crystal	symmetry	functional	result
Fe1 Ru2 Ta1	Fm$\bar{3}$m, cubic	r²SCAN	interband contribution to ε$_{2}$ at 3 eV 29; interband contribution to ε$_{2}$ at 5 eV 15
antifluorite dirubidium oxide	-	r2SCAN+rVV10 and r2SCAN	Raman shift Δν̃ of the most intense peak 113 cm-1; % of total integrated Raman intensity in the dominant peak 100; Raman scattering efficiency S of the strongest mode 120 ×10⁻⁹ per cm per sr; sum of the scattering efficiencies of all Raman lines 120 ×10⁻⁹ per cm per sr; Tr(ε$_{∞}$)/3 3.25